tetragonal Mo₅Ge₃ (I4/mcm) / r²SCAN / volume of the unit cell (Z = 4): 480.9 Å³